First-principles data

When orthorhombic LiLaGe2 (No. 62) is calculated with HSE06+SOC, the n_i(300 K) is 7.9e+20 per cm³, the n_i(600 K) is 8.3e+20 per cm³ and the n_i(900 K) is 9e+20 per cm³. We ran HSE06+SOC on Ge7Si9 (P1) and found that its n_i(600 K) is 3.5e+15 per cm³ and its n_i(900 K) is 1.8e+17 per cm³. When tetragonal Hf2TiPt4Sb4 (No. 121) is calculated with HSE06+SOC, the n_i(600 K) is 6.5e+14 per cm³ and the n_i(900 K) is 7.4e+16 per cm³. When GaGeTe (R-3m) is calculated with HSE06+SOC, the n_i(600 K) is 1.2e+16 per cm³ and the n_i(900 K) is 3.2e+17 per cm³. We ran r2SCAN+SOC on CuGaTeSe (R3m) (remark: The undoped crystal's own electrons and holes change the coefficient by 10 μV/K or more up to 10²⁰ per cm³ at 300 K, up to 10²¹ at 600 K and up to 10²¹ at 900 K, and the second set's often at heavier doping and lower temperature too. Those values, of which some even have their sign reversed, hang on the overlap, and on giving electrons and holes the same relaxation time. r2SCAN can close a real gap. HSE06 gives these bands no gap) and found that its n_i(300 K) is 2.7e+20 per cm³, its n_i(600 K) is 3.9e+20 per cm³ and its n_i(900 K) is 5.3e+20 per cm³. We ran HSE06+SOC on orthorhombic AgTaS3 (No. 63) and found that its n_i(300 K) is 3.4e+15 per cm³, its n_i(600 K) is 5.3e+17 per cm³ and its n_i(900 K) is 3.9e+18 per cm³.